Simulation summary

Task: estimate the HSE06 + spin-orbit coupling result for orthorhombic SnCdAg2Se2S2 (space group Fmm2).
Answer: ratio of a-axis electrical conductivity to relaxation time at 600 K without doping 0.00072 ×10¹⁸ per Ω m s, ratio of a-axis electrical conductivity to relaxation time at 900 K without doping 0.026 ×10¹⁸ per Ω m s, intrinsic b-axis conductivity per unit relaxation time (σb/τ) at T = 600 K 0.00051 ×10¹⁸ per Ω m s, intrinsic b-axis conductivity per unit relaxation time (σb/τ) at T = 900 K 0.020 ×10¹⁸ per Ω m s, σcc/τ at zero doping and T = 600 K 0.00051 ×10¹⁸ per Ω m s and σcc/τ at zero doping and T = 900 K 0.019 ×10¹⁸ per Ω m s

Task: estimate the HSE06 + spin-orbit coupling result for SrIn2N2 (space group P63/mmc).
Answer: intrinsic σ/τ at 600 K 9e-05 ×10¹⁸ per Ω m s and intrinsic σ/τ at 900 K 0.0058 ×10¹⁸ per Ω m s

Task: estimate the r2SCAN + spin-orbit coupling result for AgIn(SeO4)2 (space group C2/m) (remark: The undoped crystal's own electrons and holes change the coefficient by 10 μV/K or more up to 10¹⁸ per cm³ at 900 K, and the second set's often at heavier doping and lower temperature too. Those values hang on the gap, and on giving electrons and holes the same relaxation time. r2SCAN usually makes a gap too narrow. HSE06 gives these bands a gap of 2.76 eV; The holes are so heavy that they may hop rather than move in bands, which the calculation assumes).
Answer: intrinsic σ/τ at 900 K 0.0022 ×10¹⁸ per Ω m s

Q: What does r2SCAN + spin-orbit coupling give for orthorhombic Ca3P4 (space group Fdd2) (remark: The undoped crystal's own electrons and holes change the coefficient by 10 μV/K or more up to 10¹⁹ per cm³ at 900 K, and the second set's often at heavier doping and lower temperature too. Those values hang on the gap, and on giving electrons and holes the same relaxation time. r2SCAN usually makes a gap too narrow. HSE06 gives these bands a gap of 1.47 eV)?
A: The intrinsic σ/τ at 600 K is 0.00045 ×10¹⁸ per Ω m s and the intrinsic σ/τ at 900 K is 0.024 ×10¹⁸ per Ω m s.

Task: estimate the r2SCAN + spin-orbit coupling result for monoclinic InAgBaSe3 (space group P2_1/m) (remark: The undoped crystal's own electrons and holes change the coefficient by 10 μV/K or more up to 10¹⁸ per cm³ at 900 K, and the second set's often at heavier doping and lower temperature too. Those values hang on the gap, and on giving electrons and holes the same relaxation time. r2SCAN usually makes a gap too narrow. HSE06 gives these bands a gap of 1.30 eV).
Answer: intrinsic σ/τ at 600 K 0.00059 ×10¹⁸ per Ω m s and intrinsic σ/τ at 900 K 0.019 ×10¹⁸ per Ω m s

Task: estimate the r2SCAN + spin-orbit coupling result for orthorhombic AgAsS (space group Pnma) (remark: The undoped crystal's own electrons and holes change the coefficient by 10 μV/K or more up to 10¹⁸ per cm³ at 300 K, up to 10¹⁹ at 600 K and up to 10²⁰ at 900 K, and the second set's often at heavier doping and lower temperature too. Those values, of which some even have their sign reversed, hang on the gap, and on giving electrons and holes the same relaxation time. r2SCAN usually makes a gap too narrow. HSE06 gives these bands a gap of 0.60 eV).
Answer: intrinsic σ/τ at 300 K 0.24 ×10¹⁸ per Ω m s, intrinsic σ/τ at 600 K 1.7 ×10¹⁸ per Ω m s and intrinsic σ/τ at 900 K 4.4 ×10¹⁸ per Ω m s

Task: estimate the HSE06 + spin-orbit coupling result for monoclinic beryllium diphosphide (space group P2_1/c).
Answer: intrinsic σ/τ at 900 K 0.00026 ×10¹⁸ per Ω m s

Task: estimate the HSE06 + spin-orbit coupling result for tetragonal Ca2Ba2P2Se (space group I4/mmm).
Answer: intrinsic σ/τ at 600 K 0.00040 ×10¹⁸ per Ω m s and intrinsic σ/τ at 900 K 0.017 ×10¹⁸ per Ω m s

Q: What does r2SCAN + spin-orbit coupling give for tetragonal ordered AgIn0.5Al0.5Se2 (space group I-4) (remark: The undoped crystal's own electrons and holes change the coefficient by 10 μV/K or more up to 10¹⁸ per cm³ at 900 K, and the second set's often at heavier doping and lower temperature too. Those values hang on the gap, and on giving electrons and holes the same relaxation time. r2SCAN usually makes a gap too narrow. HSE06 gives these bands a gap of 1.57 eV)?
A: The intrinsic σ/τ at 600 K is 0.00024 ×10¹⁸ per Ω m s and the intrinsic σ/τ at 900 K is 0.014 ×10¹⁸ per Ω m s.

Q: What does HSE06 + spin-orbit coupling give for rhombohedral zirconium disulfide (space group R-3m)?
A: The intrinsic σ/τ at 900 K is 0.00099 ×10¹⁸ per Ω m s.

Task: estimate the r2SCAN + spin-orbit coupling result for 4H-tin disulfide.
Answer: intrinsic σ/τ at 900 K 0.0013 ×10¹⁸ per Ω m s

Task: estimate the HSE06 + spin-orbit coupling result for orthorhombic Bi2Se2S (space group Immm).
Answer: ratio of a-axis electrical conductivity to relaxation time at 300 K without doping 0.049 ×10¹⁸ per Ω m s, ratio of a-axis electrical conductivity to relaxation time at 600 K without doping 0.51 ×10¹⁸ per Ω m s, ratio of a-axis electrical conductivity to relaxation time at 900 K without doping 1.8 ×10¹⁸ per Ω m s, intrinsic b-axis conductivity per unit relaxation time (σb/τ) at T = 300 K 0.50 ×10¹⁸ per Ω m s, intrinsic b-axis conductivity per unit relaxation time (σb/τ) at T = 600 K 4.2 ×10¹⁸ per Ω m s and intrinsic b-axis conductivity per unit relaxation time (σb/τ) at T = 900 K 12 ×10¹⁸ per Ω m s

Task: estimate the r2SCAN + spin-orbit coupling result for triclinic ordered CuIn0.5Al0.5Se0.5S1.5 (space group P1) (remark: The undoped crystal's own electrons and holes change the coefficient by 10 μV/K or more up to 10¹⁸ per cm³ at 900 K, and the second set's often at heavier doping and lower temperature too. Those values hang on the gap, and on giving electrons and holes the same relaxation time. r2SCAN usually makes a gap too narrow. HSE06 gives these bands a gap of 1.87 eV).
Answer: largest principal value of the undoped σ/τ tensor at 600 K 0.00033 ×10¹⁸ per Ω m s, largest principal value of the undoped σ/τ tensor at 900 K 0.017 ×10¹⁸ per Ω m s, σ2/τ (undoped, 600 K) 0.00030 ×10¹⁸ per Ω m s, σ2/τ (undoped, 900 K) 0.017 ×10¹⁸ per Ω m s, electrical conductivity divided by relaxation time (undoped, third-best conducting axis, 600 K) 0.00027 ×10¹⁸ per Ω m s and electrical conductivity divided by relaxation time (undoped, third-best conducting axis, 900 K) 0.015 ×10¹⁸ per Ω m s

Q: What does r2SCAN + spin-orbit coupling give for CdZnSeS (space group P3m1)?
A: The intrinsic σ/τ at 900 K is 0.00020 ×10¹⁸ per Ω m s.

Q: What does HSE06 + spin-orbit coupling give for tetragonal Sr5Ge3 (space group I4/mcm)?
A: The intrinsic σ/τ at 300 K is 11 ×10¹⁸ per Ω m s, the intrinsic σ/τ at 600 K is 14 ×10¹⁸ per Ω m s and the intrinsic σ/τ at 900 K is 18 ×10¹⁸ per Ω m s.

Q: What does r2SCAN + spin-orbit coupling give for hexagonal yttrium nitride (space group P6_3/mmc)?
A: The intrinsic σ/τ at 600 K is 0.00011 ×10¹⁸ per Ω m s and the intrinsic σ/τ at 900 K is 0.0072 ×10¹⁸ per Ω m s.

Task: estimate the HSE06 + spin-orbit coupling result for monoclinic CdCu2GeTe2Se2 (space group C2).
Answer: largest principal value of the undoped σ/τ tensor at 600 K 0.0033 ×10¹⁸ per Ω m s, largest principal value of the undoped σ/τ tensor at 900 K 0.061 ×10¹⁸ per Ω m s, σ2/τ (undoped, 600 K) 0.0031 ×10¹⁸ per Ω m s, σ2/τ (undoped, 900 K) 0.059 ×10¹⁸ per Ω m s, electrical conductivity divided by relaxation time (undoped, third-best conducting axis, 600 K) 0.0030 ×10¹⁸ per Ω m s and electrical conductivity divided by relaxation time (undoped, third-best conducting axis, 900 K) 0.057 ×10¹⁸ per Ω m s

Q: What does HSE06 + spin-orbit coupling give for BiSbTe3 (space group P21/m)?
A: The electrical conductivity divided by relaxation time (undoped, third-best conducting axis, 300 K) is 0.0046 ×10¹⁸ per Ω m s, the electrical conductivity divided by relaxation time (undoped, third-best conducting axis, 600 K) is 0.32 ×10¹⁸ per Ω m s and the electrical conductivity divided by relaxation time (undoped, third-best conducting axis, 900 K) is 1.5 ×10¹⁸ per Ω m s.

Task: estimate the r2SCAN + spin-orbit coupling result for triclinic C5H5N2NaO4 (space group P-1).
Answer: largest principal value of the undoped σ/τ tensor at 900 K 8.6e-05 ×10¹⁸ per Ω m s, σ2/τ (undoped, 900 K) 1.5e-05 ×10¹⁸ per Ω m s and electrical conductivity divided by relaxation time (undoped, third-best conducting axis, 900 K) 2e-06 ×10¹⁸ per Ω m s

Q: What does r2SCAN + spin-orbit coupling give for orthorhombic AgYSrSe3 (space group Cmcm)?
A: The intrinsic σ/τ at 900 K is 0.00017 ×10¹⁸ per Ω m s.

Task: estimate the r2SCAN + spin-orbit coupling result for trigonal Bi4GeTe7 (space group P-3m1) (remark: The undoped crystal's own electrons and holes change the coefficient by 10 μV/K or more up to 10¹⁹ per cm³ at 300 K, up to 10²⁰ at 600 K and up to 10²⁰ at 900 K, and the second set's often at heavier doping and lower temperature too. Those values hang on the gap, and on giving electrons and holes the same relaxation time. r2SCAN can close a real gap. HSE06 gives these bands a gap of 0.01 eV).
Answer: intrinsic σ/τ at 300 K 0.55 ×10¹⁸ per Ω m s, intrinsic σ/τ at 600 K 2.2 ×10¹⁸ per Ω m s and intrinsic σ/τ at 900 K 4.6 ×10¹⁸ per Ω m s

Task: estimate the HSE06 + spin-orbit coupling result for In2SnTe4 (space group I-4).
Answer: intrinsic σ/τ at 600 K 0.012 ×10¹⁸ per Ω m s and intrinsic σ/τ at 900 K 0.17 ×10¹⁸ per Ω m s

Q: What does r2SCAN + spin-orbit coupling give for Sc2TeS2 (space group Immm) (remark: The undoped crystal's own electrons and holes change the coefficient by 10 μV/K or more up to 10¹⁸ per cm³ at 900 K, and the second set's often at heavier doping and lower temperature too. Those values hang on the gap, and on giving electrons and holes the same relaxation time. r2SCAN usually makes a gap too narrow. HSE06 gives these bands a gap of 1.43 eV)?
A: The ratio of a-axis electrical conductivity to relaxation time at 600 K without doping is 0.00063 ×10¹⁸ per Ω m s, the ratio of a-axis electrical conductivity to relaxation time at 900 K without doping is 0.027 ×10¹⁸ per Ω m s, the intrinsic b-axis conductivity per unit relaxation time (σb/τ) at T = 600 K is 0.00022 ×10¹⁸ per Ω m s, the intrinsic b-axis conductivity per unit relaxation time (σb/τ) at T = 900 K is 0.010 ×10¹⁸ per Ω m s, the σcc/τ at zero doping and T = 600 K is 0.00034 ×10¹⁸ per Ω m s and the σcc/τ at zero doping and T = 900 K is 0.015 ×10¹⁸ per Ω m s.

Q: What does r2SCAN + spin-orbit coupling give for Ag2AuAsS4 (space group I-4) (remark: The undoped crystal's own electrons and holes change the coefficient by 10 μV/K or more up to 10¹⁸ per cm³ at 300 K, up to 10¹⁹ at 600 K and up to 10²⁰ at 900 K, and the second set's often at heavier doping and lower temperature too. Those values, of which some even have their sign reversed, hang on the gap, and on giving electrons and holes the same relaxation time. r2SCAN usually makes a gap too narrow. HSE06 gives these bands a gap of 0.83 eV)?
A: The ratio of a-axis electrical conductivity to relaxation time at 300 K without doping is 0.037 ×10¹⁸ per Ω m s, the ratio of a-axis electrical conductivity to relaxation time at 600 K without doping is 0.69 ×10¹⁸ per Ω m s, the ratio of a-axis electrical conductivity to relaxation time at 900 K without doping is 2.1 ×10¹⁸ per Ω m s, the σcc/τ at zero doping and T = 300 K is 0.026 ×10¹⁸ per Ω m s, the σcc/τ at zero doping and T = 600 K is 0.53 ×10¹⁸ per Ω m s and the σcc/τ at zero doping and T = 900 K is 1.7 ×10¹⁸ per Ω m s.

Task: estimate the r2SCAN + spin-orbit coupling result for stannite SnCdAg2S4 (remark: The undoped crystal's own electrons and holes change the coefficient by 10 μV/K or more up to 10¹⁸ per cm³ at 600 K and up to 10¹⁹ at 900 K, and the second set's often at heavier doping and lower temperature too. Those values, of which some even have their sign reversed, hang on the gap, and on giving electrons and holes the same relaxation time. r2SCAN usually makes a gap too narrow. HSE06 gives these bands a gap of 1.31 eV).
Answer: ratio of a-axis electrical conductivity to relaxation time at 600 K without doping 0.011 ×10¹⁸ per Ω m s, ratio of a-axis electrical conductivity to relaxation time at 900 K without doping 0.16 ×10¹⁸ per Ω m s, σcc/τ at zero doping and T = 600 K 0.0093 ×10¹⁸ per Ω m s and σcc/τ at zero doping and T = 900 K 0.14 ×10¹⁸ per Ω m s

Task: estimate the r2SCAN + spin-orbit coupling result for stephanite (Ag5SbS4) (remark: The undoped crystal's own electrons and holes change the coefficient by 10 μV/K or more up to 10¹⁸ per cm³ at 900 K, and the second set's often at heavier doping and lower temperature too. Those values hang on the gap, and on giving electrons and holes the same relaxation time. r2SCAN usually makes a gap too narrow. HSE06 gives these bands a gap of 1.54 eV).
Answer: ratio of a-axis electrical conductivity to relaxation time at 600 K without doping 0.00052 ×10¹⁸ per Ω m s, ratio of a-axis electrical conductivity to relaxation time at 900 K without doping 0.022 ×10¹⁸ per Ω m s, intrinsic b-axis conductivity per unit relaxation time (σb/τ) at T = 600 K 0.00025 ×10¹⁸ per Ω m s, intrinsic b-axis conductivity per unit relaxation time (σb/τ) at T = 900 K 0.012 ×10¹⁸ per Ω m s, σcc/τ at zero doping and T = 600 K 0.00044 ×10¹⁸ per Ω m s and σcc/τ at zero doping and T = 900 K 0.019 ×10¹⁸ per Ω m s

Task: estimate the r2SCAN + spin-orbit coupling result for trigonal Sb4SiTe7 (space group P-3m1) (remark: The undoped crystal's own electrons and holes change the coefficient by 10 μV/K or more up to 10¹⁸ per cm³ at 300 K, up to 10¹⁹ at 600 K and up to 10²⁰ at 900 K, and the second set's often at heavier doping and lower temperature too. Those values hang on the gap, and on giving electrons and holes the same relaxation time. r2SCAN usually makes a gap too narrow. HSE06 gives these bands a gap of 0.08 eV).
Answer: ratio of a-axis electrical conductivity to relaxation time at 300 K without doping 0.69 ×10¹⁸ per Ω m s and ratio of a-axis electrical conductivity to relaxation time at 600 K without doping 2.8 ×10¹⁸ per Ω m s

Q: What does HSE06 + spin-orbit coupling give for LaBiOSe2 (space group P4/nmm)?
A: The intrinsic σ/τ at 300 K is 0.0021 ×10¹⁸ per Ω m s, the intrinsic σ/τ at 600 K is 0.28 ×10¹⁸ per Ω m s and the intrinsic σ/τ at 900 K is 1.6 ×10¹⁸ per Ω m s.

Task: estimate the r2SCAN + spin-orbit coupling result for hexagonal cadmium oxide (space group P6_3mc) (remark: The undoped crystal's own electrons and holes change the coefficient by 10 μV/K or more up to 10¹⁹ per cm³ at 300 K, up to 10²⁰ at 600 K and up to 10²⁰ at 900 K, and the second set's often at heavier doping and lower temperature too. Those values, of which some even have their sign reversed, hang on the gap, and on giving electrons and holes the same relaxation time. r2SCAN usually makes a gap too narrow).
Answer: ratio of a-axis electrical conductivity to relaxation time at 300 K without doping 0.28 ×10¹⁸ per Ω m s, ratio of a-axis electrical conductivity to relaxation time at 600 K without doping 1.3 ×10¹⁸ per Ω m s, ratio of a-axis electrical conductivity to relaxation time at 900 K without doping 3.0 ×10¹⁸ per Ω m s, σcc/τ at zero doping and T = 300 K 0.23 ×10¹⁸ per Ω m s, σcc/τ at zero doping and T = 600 K 1.2 ×10¹⁸ per Ω m s and σcc/τ at zero doping and T = 900 K 2.6 ×10¹⁸ per Ω m s

Q: What does HSE06 + spin-orbit coupling give for monoclinic Au2PtF6 (space group P2_1/c)?
A: The intrinsic σ/τ at 900 K is 0.0015 ×10¹⁸ per Ω m s.

Q: What does r2SCAN + spin-orbit coupling give for Pb3O4 (space group Pbam)?
A: The intrinsic σ/τ at 600 K is 1.4e-05 ×10¹⁸ per Ω m s and the intrinsic σ/τ at 900 K is 0.0017 ×10¹⁸ per Ω m s.

Q: What does r2SCAN + spin-orbit coupling give for SrCaZnBi2 (space group Cmc21) (remark: The undoped crystal's own electrons and holes change the coefficient by 10 μV/K or more up to 10¹⁹ per cm³ at 300 K, up to 10²⁰ at 600 K and up to 10²⁰ at 900 K, and the second set's often at heavier doping and lower temperature too. Those values, of which some even have their sign reversed, hang on the overlap, and on giving electrons and holes the same relaxation time. r2SCAN can close a real gap. HSE06 gives these bands no gap)?
A: The ratio of a-axis electrical conductivity to relaxation time at 300 K without doping is 7.8 ×10¹⁸ per Ω m s, the ratio of a-axis electrical conductivity to relaxation time at 600 K without doping is 11 ×10¹⁸ per Ω m s, the ratio of a-axis electrical conductivity to relaxation time at 900 K without doping is 14 ×10¹⁸ per Ω m s, the intrinsic b-axis conductivity per unit relaxation time (σb/τ) at T = 300 K is 2.6 ×10¹⁸ per Ω m s, the intrinsic b-axis conductivity per unit relaxation time (σb/τ) at T = 600 K is 3.5 ×10¹⁸ per Ω m s and the intrinsic b-axis conductivity per unit relaxation time (σb/τ) at T = 900 K is 4.7 ×10¹⁸ per Ω m s.